Computed values

When TlPb₂Bi [I4/mmm, tetragonal] is calculated with r2SCAN+rVV10, the conventional cell volume (Z = 2) is 245.0 Å³.
When Al₂PAs [I-42d, tetragonal] is calculated with LDA, the conventional cell volume is 338.6 Å³ and the number of formula units Z is 4.
We ran PBEsol on Heusler TiPd2Sn [Fm-3m] and found that its conventional cell volume is 259.7 Å³ and its number of atoms in the cell is 16.
When CsBaTa2S6 [C2] is calculated with r2SCAN, the conventional cell volume (Z = 4) is 1022 Å³.
When Sc₂SiS [I4₁/amd, tetragonal] is calculated with r2SCAN, the conventional cell volume is 306.7 Å³, the number of atoms in the cell is 16 and the volume per atom is 19.17 Å³.
When TlPbI₂Br [Pmmm, orthorhombic] is calculated with r2SCAN, the conventional cell volume (Z = 1) is 215.4 Å³ and the volume per atom is 43.09 Å³.
We ran r2SCAN on TaNb₃N₄O₄ [Cm, monoclinic] and found that its conventional cell volume (24 atoms) is 323.8 Å³ and its volume per atom is 13.49 Å³.
We ran BEEF-vdW on Pt₃ZrS₅Te₃ [P3m1, trigonal] and found that its conventional cell volume (Z = 1) is 289.4 Å³.
When LaYBr₂ [P-3m1, trigonal] is calculated with r2SCAN+rVV10, the conventional cell volume (Z = 1) is 105.0 Å³ and the volume per atom is 26.26 Å³.
When Sr₄BiSb [Fmm2, orthorhombic] is calculated with PBEsol, the conventional cell volume is 889.7 Å³, the number of atoms in the cell is 24 and the volume per atom is 37.07 Å³.
We ran r2SCAN on A-type lanthanum oxide and found that its conventional cell volume (5 atoms) is 81.90 Å³ and its volume per atom is 16.38 Å³.
We ran PET-OMat-S (machine-learned potential) on Fe₃Co₃Pt₂ [Pmmm, orthorhombic] and found that its conventional cell volume (8 atoms) is 100.5 Å³.
When Sr2OPo [P4/nmm] is calculated with PET-MAD-S 1.6 (machine-learned potential), the conventional cell volume (Z = 2) is 222.7 Å³.
When Y2CuSi3 [Imm2] is calculated with PBEsol, the conventional cell volume is 217.9 Å³ and the number of formula units Z is 2.
We ran CHGNet 0.3.0 (machine-learned potential) on Mn (manganese) [R-3m, rhombohedral] and found that its conventional cell volume (hexagonal axes, 9 atoms) is 96.09 Å³.
When CdSiPSb [I2₁2₁2₁, orthorhombic] is calculated with MACE-MPA-0 (machine-learned potential), the conventional cell volume is 417.1 Å³ and the number of atoms in the cell is 16.
We ran r2SCAN+rVV10 on ZnC₆O₃NH₁₄Cl [P-1, triclinic] and found that its conventional cell volume (52 atoms) is 444.6 Å³.
When Cu₆SnMoSe₄S₄ [Imm2, orthorhombic] is calculated with PBEsol, the conventional cell volume (Z = 2) is 655.0 Å³.
We ran PBEsol on Y3Sc2GaN6 [Pmm2] and found that its conventional cell volume (12 atoms) is 150.4 Å³.
When ScCdAg₂ [P4mm, tetragonal] is calculated with r2SCAN+SOC, the conventional cell volume (4 atoms) is 77.30 Å³.
When Y₂SeTe₂ [Amm2, orthorhombic] is calculated with PET-OMat-S (machine-learned potential), the conventional cell volume (Z = 2) is 361.6 Å³.
When Ce3Al [P63/mmc] is calculated with PBE, the conventional cell volume (Z = 2) is 207.6 Å³ and the volume per atom is 25.95 Å³.
When Ag2Se [Fm-3m] is calculated with PET-MAD-S 1.6 (machine-learned potential), the conventional cell volume (Z = 4) is 262.9 Å³ and the volume per atom is 21.91 Å³.
When Y4Zn3Sn [R-3m] is calculated with PET-OMAD-S (machine-learned potential), the conventional cell volume (hexagonal axes) is 546.0 Å³ and the number of formula units Z is 3.